hybrid DFT (HSE06) predicts that BeB2C2 (space group Pnnm) has a cell volume of 74.36 Å³ and a number of formula units Z of 2.
DFT (PBE) predicts that Ta3Ga intermetallic (space group Cmmm) has a cell volume V of 140.4 Å³, a number of atoms in the cell of 8 and a volume per atom of 17.55 Å³.
DFT-LDA predicts that SiPN3 (space group Cc) has a unit cell volume (20 atoms) of 221.6 Å³.
hybrid DFT (HSE06) gives strontium niobium oxide (Sr6NbO8) (space group Fm-3m) a volume of the conventional unit cell (60 atoms) of 1026 Å³.
DFT (r2SCAN) predicts that ordered Rb1.5Li0.5ZnMo2O8 (space group I-42d) has a volume of the unit cell (104 atoms) of 1676 Å³.
LDA+SOC predicts that CsInCuSe2 (space group Cmme) has a unit cell volume of 562.7 Å³ and a number of formula units Z of 4.
RPBE gives hafnium oxide (HfO2) (space group Pa-3) a cell volume V (12 atoms) of 143.5 Å³.
DFT (r2SCAN) predicts that Ta3W6Nb2Mo intermetallic (space group Immm) has a unit cell volume of 397.9 Å³ and a number of atoms in the cell of 24.